Computed values

orthorhombic YMg5Ir2 in Immm, No. 71 / r2SCAN meta-GGA / shortest Mg–Ir distance 2.61 Å / shortest Y–Ir distance 2.99 Å
orthorhombic NaCaPaS4 in Imma, No. 74 / r2SCAN+rVV10 / shortest Pa–S distance 2.57 Å / shortest Na–S distance 2.70 Å / shortest Ca–S distance 2.80 Å
monoclinic Zr4Cu2In5 in P2/m, No. 10 / r2SCAN meta-GGA / Cu–Cu nearest-neighbor distance 2.56 Å / shortest Zr–Cu distance 2.75 Å / shortest Cu–In distance 2.80 Å / In–In nearest-neighbor distance 2.94 Å
CaPd6Ag5 in Immm / r2SCAN meta-GGA / shortest Pd–Ag distance 2.77 Å / shortest Ca–Pd distance 2.86 Å
orthorhombic La2Ru3Ge5 in Ibam, No. 72 / r2SCAN meta-GGA / shortest Ru–Ge distance 2.48 Å / shortest La–Ge distance 3.04 Å
hexagonal TaCoGa in P-62m, No. 189 / r2SCAN meta-GGA / shortest Co–Ga distance 2.44 Å / shortest Ta–Co distance 2.63 Å
LaY3Sb4 in Cmmm / r2SCAN+rVV10 / shortest Y–Sb distance 3.08 Å / shortest La–Sb distance 3.19 Å
NaSrVF6 in P312 / r2SCAN+U / shortest V–F distance 1.95 Å / shortest Na–F distance 2.25 Å / shortest Sr–F distance 2.44 Å
cubic CoAlSi in F-43m, No. 216 / r2SCAN meta-GGA / shortest Co–Al distance 2.36 Å / shortest Co–Si distance 2.36 Å
triclinic Ba2EuBiO6 in P-1, No. 2 / r2SCAN meta-GGA / shortest Bi–O distance 2.11 Å / shortest Eu–O distance 2.28 Å / shortest Ba–O distance 2.75 Å
monoclinic Fe4CoRh in C2/m, No. 12 / r2SCAN meta-GGA / Fe–Fe nearest-neighbor distance 2.47 Å / shortest Fe–Co distance 2.48 Å / shortest Fe–Rh distance 2.54 Å
tetragonal Mg3TiPt12 in P4/mmm, No. 123 / r2SCAN meta-GGA / Pt–Pt nearest-neighbor distance 2.74 Å / shortest Ti–Pt distance 2.74 Å / shortest Mg–Pt distance 2.76 Å
cubic Zr4BN3 in Pm-3m, No. 221 / r2SCAN meta-GGA / shortest Zr–B distance 2.33 Å / shortest Zr–N distance 2.33 Å
Na2In2B2P4O16(OH)2 in P21/c / r2SCAN meta-GGA / shortest H–O distance 0.97 Å / shortest B–O distance 1.46 Å / shortest P–O distance 1.50 Å / shortest In–O distance 2.11 Å / shortest Na–O distance 2.41 Å
monoclinic NdYBr5 in P2_1/m, No. 11 / r2SCAN+rVV10 / shortest Y–Br distance 2.86 Å / shortest Nd–Br distance 2.98 Å
C3H3NOS2 in P21/c / r2SCAN+rVV10 / shortest H–N distance 1.03 Å / shortest C–H distance 1.09 Å / shortest C–O distance 1.22 Å / shortest C–N distance 1.36 Å / shortest C–S distance 1.65 Å
monoclinic Mn2FeGaN in C2/m, No. 12 / r2SCAN meta-GGA / shortest Fe–N distance 1.93 Å / shortest Mn–N distance 1.97 Å / shortest Mn–Ga distance 2.69 Å
monoclinic K2WF7 in C2/c, No. 15 / r2SCAN+U / shortest W–F distance 1.94 Å / shortest K–F distance 2.63 Å
monoclinic AgScCr2O7 in C2, No. 5 / r2SCAN+U / shortest Cr–O distance 1.66 Å / shortest Sc–O distance 2.09 Å / shortest Ag–O distance 2.30 Å
hexagonal Hf2CSb in P6_3/mmc, No. 194 / r2SCAN meta-GGA / shortest Hf–C distance 2.31 Å / shortest Hf–Sb distance 2.98 Å
KNaLi2(SO4)2 in P212121 / r2SCAN meta-GGA / shortest S–O distance 1.48 Å / shortest Li–O distance 1.89 Å / shortest Na–O distance 2.39 Å / shortest K–O distance 2.69 Å
orthorhombic CaMg4Cu in Pmma, No. 51 / r2SCAN meta-GGA / shortest Mg–Cu distance 2.63 Å / shortest Ca–Cu distance 3.02 Å
orthorhombic Ca2Pd2Ga in Immm, No. 71 / r2SCAN meta-GGA / shortest Pd–Ga distance 2.54 Å / shortest Ca–Pd distance 3.08 Å
Ti2MnFePt2Ga2 in P-4m2 / r2SCAN meta-GGA / shortest Ti–Fe distance 2.62 Å / shortest Ti–Pt distance 2.62 Å / shortest Fe–Ga distance 2.64 Å / shortest Pt–Ga distance 2.64 Å / shortest Mn–Ga distance 2.68 Å
hexagonal Hf2RuAl3 in P6_3/mmc, No. 194 / r2SCAN meta-GGA / shortest Ru–Al distance 2.60 Å / shortest Hf–Al distance 2.99 Å
tetragonal La2RuPt3Al4 in P-4m2, No. 115 / r2SCAN meta-GGA / shortest Pt–Al distance 2.49 Å / shortest Ru–Al distance 2.49 Å / shortest La–Ru distance 3.27 Å
orthorhombic NaLi2AsO4 in Pmn2_1, No. 31 / r2SCAN meta-GGA / shortest As–O distance 1.69 Å / shortest Li–O distance 1.95 Å / shortest Na–O distance 2.26 Å
Ti6VTe2 in P-62m / r2SCAN meta-GGA / shortest Ti–V distance 2.51 Å / shortest Ti–Te distance 2.80 Å
Pr2NiO4 in I4/mmm / r2SCAN+U / shortest Ni–O distance 1.92 Å / shortest Pr–O distance 2.34 Å
Sb2O3(TeO3)2 in P21/c / r2SCAN meta-GGA / shortest Te–O distance 1.87 Å / shortest Sb–O distance 1.90 Å
rhombohedral BaIr2Zn in R3m, No. 160 / r2SCAN meta-GGA / Ir–Ir nearest-neighbor distance 2.55 Å / shortest Ir–Zn distance 2.59 Å / shortest Ba–Zn distance 3.09 Å
tetragonal La2MnNi4Ge3 in P-4m2, No. 115 / r2SCAN meta-GGA / shortest Ni–Ge distance 2.41 Å / shortest Mn–Ni distance 2.44 Å / shortest La–Ni distance 3.18 Å